Simulation summary

Crystal  Space group  Theory  Density [g/cm³]  Energy above competing phases [meV/atom]  Cohesive energy [eV/atom]  States at Fermi level [per eV per atom]
BiSc2F3  P-1  r²SCAN+rVV10  5.83  57  5.36  0.06